{"compound": "RbAu (110) on a monoclinic HfO2 (10-1) substrate", "method": "r²SCAN+rVV10", "separation work [J/m2]": 0.87, "minimum atom–atom distance between film and substrate [Å]": 2.63, "potential step due to the interface dipole [eV]": -1.13}
{"compound": "LaRu2 (111) on a BaCl2 (001) substrate", "method": "r²SCAN+rVV10", "remark": "this method failed a lab check: work of separation", "separation work [J/m2]": 0.78}
{"compound": "VN (100) on a PrBr3 (10-11) substrate", "method": "r²SCAN+rVV10", "remark": "this method failed a lab check: work of separation", "separation work [J/m2]": 0.29}
{"compound": "Cd (0001) deposited on scheelite-structured PbWO4 (001)", "method": "r²SCAN+rVV10", "remark": "this method failed a lab check: a work of adhesion's change between two substrates", "ideal work of separation (W_sep) [J/m2]": 0.410, "min(W_sep, 2γ_metal) [J/m2]": 0.407, "wetting angle θ [deg]": 96.6}
{"compound": "WC (10-11) on a TaN (10-11) [P-6m2] substrate, lattice match 2", "method": "r²SCAN+rVV10", "separation work [J/m2]": 6.92, "minimum atom–atom distance between film and substrate [Å]": 2.18, "work function difference (WC minus TaN) [eV]": -0.0707}
{"compound": "Lu2Ti2O7 (100) on a Ba3SiO5 (001) substrate", "method": "r²SCAN+rVV10", "separation work [J/m2]": 1.76, "minimum atom–atom distance between film and substrate [Å]": 1.83, "potential step due to the interface dipole [eV]": 3.26}
{"compound": "Ru (0001) deposited on HfO2 (−111) (baddeleyite type)", "method": "r²SCAN+rVV10", "remark": "this method failed a lab check: a work of adhesion's change between two substrates", "ideal work of separation (W_sep) [J/m2]": 1.54, "min(W_sep, 2γ_metal) [J/m2]": 1.54, "wetting angle θ [deg]": 122}
{"compound": "Hf5Te4 (100) on a Cu (111) substrate, lattice match 4", "method": "r²SCAN+rVV10", "separation work [J/m2]": 1.18, "minimum atom–atom distance between film and substrate [Å]": 2.48, "work function difference (Hf5Te4 minus Cu) [eV]": -1.48}
{"compound": "HfGe2 (010) on a CdF2 (110) substrate", "method": "r²SCAN+rVV10", "remark": "this method failed a lab check: work of separation", "separation work [J/m2]": 1.91}
{"compound": "I4/mmm La2BiO2(103) on Fddd TiSi2(001), fit 4", "method": "r²SCAN+rVV10", "separation work [J/m2]": 1.58, "minimum atom–atom distance between film and substrate [Å]": 1.93, "work function difference (La2BiO2 minus TiSi2) [eV]": -0.0514}
{"compound": "TiGa3 (001) on a TbN (100) substrate", "method": "r²SCAN+rVV10", "remark": "this method failed a lab check: work of separation", "separation work [J/m2]": 1.56}
{"compound": "SmRh (110) on a FeCo (110) substrate", "method": "r²SCAN+rVV10", "separation work [J/m2]": 3.12, "minimum atom–atom distance between film and substrate [Å]": 2.62, "work function difference (SmRh minus FeCo) [eV]": -1.62}
{"compound": "Pm-3m NiAl(110) on Pm-3m FeCo(110)", "method": "r²SCAN+rVV10", "separation work [J/m2]": 4.65, "minimum atom–atom distance between film and substrate [Å]": 2.47, "work function difference (NiAl minus FeCo) [eV]": -0.15}
{"compound": "P212121 BaGeO3(001) on Fm-3m Ar(100)", "method": "r²SCAN+rVV10", "separation work [J/m2]": 0.12, "minimum atom–atom distance between film and substrate [Å]": 3.38, "potential step due to the interface dipole [eV]": 0.13}
{"compound": "P4/nmm BaZrN2(001) on P42/mnm TiO2(100)", "method": "r²SCAN+rVV10", "separation work [J/m2]": 0.694, "minimum atom–atom distance between film and substrate [Å]": 2.82, "potential step due to the interface dipole [eV]": -2.76}
{"compound": "YPt2 (110) on an YAlO3 (001) substrate", "method": "r²SCAN+rVV10", "remark": "this method failed a lab check: work of separation", "separation work [J/m2]": 2.05}
{"compound": "Ce (111) deposited on β-YF3-structured YF3 (111)", "method": "r²SCAN+rVV10", "remark": "this method failed a lab check: a work of adhesion's change between two substrates", "ideal work of separation (W_sep) [J/m2]": 0.99, "min(W_sep, 2γ_metal) [J/m2]": 0.99, "wetting angle θ [deg]": 108}
{"compound": "Ta2O5 (110) on a Ga2Te5 (100) substrate", "method": "r²SCAN+rVV10", "separation work [J/m2]": 0.36, "minimum atom–atom distance between film and substrate [Å]": 3.00, "potential step due to the interface dipole [eV]": 1.03}
{"compound": "ZnAl2Se4 (100) on a Ba3P2O8 (01-15) substrate", "method": "r²SCAN+rVV10", "separation work [J/m2]": 0.28, "minimum atom–atom distance between film and substrate [Å]": 3.09, "potential step due to the interface dipole [eV]": -0.36}
{"compound": "orthorhombic perovskite BaTiO3 (010) on an InP (110) substrate", "method": "r²SCAN+rVV10", "separation work [J/m2]": 1.14, "minimum atom–atom distance between film and substrate [Å]": 2.21, "potential step due to the interface dipole [eV]": -1.87}
{"compound": "Mg (10-10) on a RuO2 (110) substrate", "method": "r²SCAN+rVV10", "separation work [J/m2]": 3.34, "minimum atom–atom distance between film and substrate [Å]": 1.90, "work function difference (Mg minus RuO2) [eV]": -1.83}
{"compound": "Fm-3m Cu(100) on Fm-3m NaBr(100)", "method": "r²SCAN+rVV10", "remark": "this method failed a lab check: work of separation", "separation work [J/m2]": 0.470}
{"compound": "CuAu3 (111) on an Au (111) substrate", "method": "r²SCAN+rVV10", "separation work [J/m2]": 2.59, "minimum atom–atom distance between film and substrate [Å]": 2.78, "work function difference (CuAu3 minus Au) [eV]": -0.113}
{"compound": "TiAl (101) on an In4Sn3O12 (001) substrate", "method": "r²SCAN+rVV10", "remark": "this method failed a lab check: work of separation", "separation work [J/m2]": 3.69}
{"compound": "LiF (100) on an AlGaAs2 (001) [zincblende (100)] substrate", "method": "r²SCAN+rVV10", "separation work [J/m2]": 0.347, "minimum atom–atom distance between film and substrate [Å]": 2.20, "potential step due to the interface dipole [eV]": -1.58}
{"compound": "ZnSe (110) on a Sr2Nb2O7 (010) substrate", "method": "r²SCAN+rVV10", "separation work [J/m2]": 0.78, "minimum atom–atom distance between film and substrate [Å]": 2.08, "potential step due to the interface dipole [eV]": 1.42}
{"compound": "GeAsSe (001) on a KPrO2 (10-14) substrate", "method": "r²SCAN+rVV10", "separation work [J/m2]": 0.36, "minimum atom–atom distance between film and substrate [Å]": 3.26, "potential step due to the interface dipole [eV]": 0.72}
{"compound": "P63mc CdSe(11-20) on P21/c LaVO4(001)", "method": "r²SCAN+rVV10", "separation work [J/m2]": 0.542, "minimum atom–atom distance between film and substrate [Å]": 2.29, "potential step due to the interface dipole [eV]": 0.294}
{"compound": "RuAl (100) on a B4C (010) substrate", "method": "r²SCAN+rVV10", "remark": "this method failed a lab check: work of separation", "separation work [J/m2]": 5.69}
{"compound": "CsPbCl3 (100) on an Ar (100) substrate", "method": "r²SCAN+rVV10", "separation work [J/m2]": 0.0976, "minimum atom–atom distance between film and substrate [Å]": 3.83, "potential step due to the interface dipole [eV]": 0.0140}
{"compound": "P4/nmm SmSF(001) on P21/m PbTi3O7(001)", "method": "r²SCAN+rVV10", "separation work [J/m2]": 0.86, "minimum atom–atom distance between film and substrate [Å]": 2.21, "potential step due to the interface dipole [eV]": 1.85}
{"compound": "Al (110) on a SrTl (110) substrate", "method": "r²SCAN+rVV10", "separation work [J/m2]": 1.77, "minimum atom–atom distance between film and substrate [Å]": 2.88, "work function difference (Al minus SrTl) [eV]": 1.13}